## cubic CoSi2(110) grown on orthorhombic Ir2Si(010)
r2SCAN+rVV10 results
work of separation: 4.48 J m-2
shortest interatomic distance across the interface: 2.32 Å
contact potential difference Φ(CoSi2) − Φ(Ir2Si): -0.177 eV